{"compound": "amorphous Ge54Si26Ti20 oxide", "method": "r²SCAN+rVV10", "remark": "a learned potential made the glass; this method failed its lab check; its conductivities tend to be low", "Allen-Feldman thermal conductivity at 300 K [W/mK]": 0.679, "thermal diffusivity (300 K) [mm²/s]": 0.365}
{"compound": "Ba2CuF6", "space_group": "Cmce", "system": "(110) surface, ending in F over Ba, from the bulk band edges", "method": "hybrid DFT (HSE06)", "CBM depth below vacuum [eV]": 2.2}
{"compound": "VPd₆Cu₅", "space_group": "#65", "method": "DFT (r2SCAN)", "ρλ figure of merit along the worst transport axis [×10⁻¹⁶ Ω m²]": 22.8}
{"compound": "Pd₉Cu₂Bi", "space_group": "#123", "method": "DFT (r2SCAN)", "average net Bader charge per Pd atom [e]": -0.15, "average net Bader charge per Cu atom [e]": 0.31, "average net Bader charge per Bi atom [e]": 0.72}
{"compound": "RhBi₂", "space_group": "#2", "method": "r²SCAN+rVV10", "total magnetic moment per atom [μB per atom]": 0.0}
{"compound": "ScMnGe", "space_group": "#189", "system": "neutral manganese vacancy defect, under manganese-rich conditions", "method": "DFT (r2SCAN)", "formation energy [eV]": 1.0}
{"compound": "Ag₂HgGeTe₄", "space_group": "#82", "system": "-0.75% equibiaxial strain in (001)", "method": "DFT (r2SCAN)", "strain energy [meV/atom]": 0.437, "average in-plane normal stress (+ tensile, − compressive) [GPa]": -0.300}
{"compound": "Cu₂ZnSnSeTe₃", "space_group": "#8", "system": "+2% equibiaxial strain in (001)", "method": "DFT (r2SCAN)", "electronic density of states near the Fermi level (within about 0.2 eV) [states/eV per atom]": 0.057, "strain energy [meV/atom]": 4.318, "average in-plane normal stress (+ tensile, − compressive) [GPa]": 1.240}
{"compound": "wurtzite GaN", "space_group": "P63mc", "system": "Sc on Ga's site next to Zn on Ga's site", "method": "hybrid DFT (HSE06)", "spin magnetic moment in the 0 charge state [μB]": 1, "spin magnetic moment in the -1 charge state [μB]": 0}
{"compound": "F-43m InP(100) on I-4 ZnIn2Se4(100)", "method": "r²SCAN+rVV10", "shortest film–substrate distance [angstrom]": 2.37}
{"compound": "GaS on ZrSe2", "method": "r²SCAN+rVV10 with HSE06 band edges", "remark": "this method failed a lab check: barrier for holes", "valence band lineup (ZrSe₂ measured from GaS) [eV]": 0.845}
{"compound": "BaCa₆O(PO₄)₄", "space_group": "#166", "system": "p-type carriers", "method": "HSE06 with spin–orbit coupling", "remark": "The holes are so heavy that they may hop rather than move in bands, which the calculation assumes", "maximum S²σ/τ at 300 K [×10¹⁰ W/(m K² s)]": 8.1, "maximum S²σ/τ at 600 K [×10¹⁰ W/(m K² s)]": 7.2, "maximum S²σ/τ at 900 K [×10¹⁰ W/(m K² s)]": 5.8}
{"compound": "SrCrF₆", "space_group": "#166", "method": "SOGGA11", "electronic density of states near the Fermi level (within about 0.2 eV) [states/eV per atom]": 0.987, "spin polarization near the Fermi level [%]": 100, "highest spin magnetic moment among all atomic sites [μB]": 1.937}
{"compound": "K₄CuAgSb₂", "space_group": "#12", "method": "r²SCAN+rVV10", "electron band mass [m_0]": 0.42}
{"compound": "rutile-type nickelous fluoride", "method": "DFT (r2SCAN)", "remark": "without LO-TO splitting", "highest-frequency Γ mode without LO–TO splitting [1/cm]": 533}
{"compound": "TaNb₆VSe₄", "space_group": "#107", "method": "DFT-LDA", "electronic density of states near the Fermi level (within about 0.4 eV) [states/eV per atom]": 0.624}